First-principles data

tetragonal AgPt [P4/mmm] by WC → unit-cell volume 31.72 Å³, number of atoms in the cell 2, volume per atom 15.86 Å³
triclinic FeScGeSe5 [P-1] by r2SCAN+rVV10 → unit-cell volume 394.7 Å³, number of atoms in the cell 16, volume per atom 24.67 Å³
orthorhombic Sr4ZnGa3 [Pmm2] by DFT-r2SCAN → unit-cell volume (Z = 1) 249.2 Å³
monoclinic Mn3Fe2O8 [C2/m] by DFT-r2SCAN → unit-cell volume 294.8 Å³, number of formula units Z 2, volume per atom 11.34 Å³